DFT results

PET-OMat-S (machine-learned potential) predicts that Mg2MoN3 in C2/c has a cell volume of 287.5 Å³ and a number of formula units Z of 4. r2SCAN+rVV10 predicts that TaMoS4 in P-6m2 has a cell volume (Z = 1) of 113.1 Å³ and a volume per atom of 18.85 Å³. DFT-r2SCAN predicts that Zn2Cd2TeSe2S in P2 has a cell volume of 209.8 Å³ and a number of formula units Z of 1. DFT-r2SCAN predicts that Sc2InGe2 in P4/mbm has a cell volume of 197.5 Å³ and a number of atoms in the cell of 10.